Simulation summary

r2SCAN+rVV10 gives BaLaSb2Te6 (P2_1/c) a splitting of the top two valence bands of 0.00 eV.